Q: What does HSE06 give for monoclinic RbScSeS (Pc, no. 7) (2 + 2 superlattice)?
A: The average distance between S and its 3 nearest neighbours is 2.618 Å and the average distance between Se and its 3 nearest neighbours is 2.746 Å.